| Compound | Symmetry | System | measured | Method | Remark | Result |
|---|---|---|---|---|---|---|
| Cu7Ga | Fm-3m | - | - | DFT (r2SCAN) | - | λ at the reflectance dip 440 nm; dip reflectance 48 % |
| orthorhombic Al₇Fe₂LaMg | #55 | - | - | DFT (r2SCAN) | metallic, and in good metals electrons carry most of the heat | Pugh's ratio B/G 1.35; longitudinal elastic wave velocity (vl) 6.52 km/s; transverse sound velocity 3.98 km/s; vm 4.40 km/s; θD 507 K; minimum lattice thermal conductivity κ_min 1.2 W m⁻¹ K⁻¹ |
| Hf2Ni3Cu4 | C2/m | - | - | DFT (r2SCAN) | - | real relative permittivity (n² − k²) at 633 nm -7.3; imaginary part of the dielectric constant at a wavelength of 633 nm 20 |
| anatase (titanium dioxide) | - | substitutional N on the O site | - | r²SCAN with HSE06 band edges | further charges may be stable | luminescence band width at 300 K for capture of an electron by the defect with charge 0 0.67 eV |
| triclinic MnNb₄O₁₂ | #1 | absolute temperature 300 K | - | r²SCAN+U | - | lattice thermal conductivity (kL) 4.7 W m⁻¹ K⁻¹; isotopically pure κph 4.7 W m⁻¹ K⁻¹; phonon thermal conductivity for a grain size of 100 nm 3.2 W m⁻¹ K⁻¹; phononic thermal diffusivity 1.9 mm²/s; CV 2.46 MJ/(m³ K); heat-capacity-weighted anharmonic linewidth (% of frequency) 2.4 |
| rhombohedral K₃NaO₆Os | #167 | - | - | DFT (r2SCAN) | - | conduction-band density-of-states effective mass 13 m₀; effective density of states in the conduction band at 300 K 1.2e+21 per cm³; energy difference between the first and second conduction bands 0.02 eV; effective hole mass 12 m₀; mh* (DOS) 16 m₀; NV (300 K) 1.7e+21 per cm³ |
| orthorhombic Cd₂O₃Zn | #44 | (110) surface, outermost layer half a plane of O, subsurface Cd | - | DFT (r2SCAN) | - | surface energy σ 1.24 J/m^2 |
| trigonal Cd₂SeTe₂Zn | #156 | temperature: 300 | - | r²SCAN+rVV10 | - | lattice contribution to the c-axis thermal conductivity at 300 K from Boltzmann transport theory at the r2SCAN level 3.35 W m⁻¹ K⁻¹ |
| orthorhombic Be₃HgS₂Se₂ | #35 | - | - | HISS | - | average electron effective mass 0.22 m₀ |
| tetragonal CoGaSc₂Se | #129 | - | - | DFT (r2SCAN) | - | logarithmic volume derivative of the magnetic moment 3.13; bulk modulus of elasticity 87.5 GPa |
| Ti10RhSb5 | I422 | - | - | DFT (r2SCAN) | metallic, and in good metals electrons carry most of the heat | Pugh's ratio B/G 2.10; longitudinal elastic wave velocity (vl) 5.63 km/s; transverse sound velocity 3.04 km/s; vm 3.39 km/s; θD 385 K; minimum lattice thermal conductivity κ_min 0.95 W m⁻¹ K⁻¹ |
| monoclinic ordered La₃Tl₂Al₀.₅Ga₀.₅ | #12 | - | - | PET-OMat-S (machine-learned potential) | - | GH 14.19 GPa; VRH Young's modulus 38.65 GPa; maximum zone-centre phonon frequency ω_max of the modelled cell 181.3 cm⁻¹; La₃Tl₂Ga–La₃Tl₂Al mixing energy (P-3m1 endmembers as reference) -0.156 meV per atom; polycrystalline Poisson's ratio ν (Hill average) 0.362; longitudinal sound speed in the polycrystalline material 2.870 km/s |
| tetragonal MgPd₃Sb₄Sr₂ | #115 | - | - | DFT (r2SCAN) | - | 450 nm reflectance 34 %; 550 nm reflectance 27 %; 633 nm reflectance 34 %; 650 nm reflectance 37 % |
| tetragonal Ag₂GeMgS₄ | #82 | substitutional Tb on the Ag site, 2c position, (x, y, z) = (0, 0.5, 0.25) | - | r²SCAN with HSE06 band edges | - | number of unpaired spins in the +2 charge state (4f electrons not counted) 0.00; number of unpaired spins in the +1 charge state (4f electrons not counted) 1; number of unpaired spins in the 0 charge state (4f electrons not counted) 0.00 |
| K2MgF4 | I4/mmm | - | density 2.88 g/cm³ (pycnometry) | DFT (r2SCAN) | - | distance to the convex hull 0.0 meV per atom; cohesive energy of the solid 4.39 eV per atom; density ρ 2.88 g/cc |
| hexagonal N₂SeSnTi₄ | #187 | - | - | DFT (r2SCAN) | metallic, and in good metals electrons carry most of the heat | Pugh's ratio B/G 1.64; longitudinal elastic wave velocity (vl) 6.78 km/s; transverse sound velocity 3.93 km/s; vm 4.36 km/s; θD 541 K; minimum lattice thermal conductivity κ_min 1.4 W m⁻¹ K⁻¹ |